When a neutral strontium vacancy in GaNRuSr2 (P4/mmm) (30-site supercell) is calculated with HSE06 hybrid DFT, the density of electronic states g(E) within roughly 0.4 eV on either side of the Fermi level is 0.395 states/eV per atom.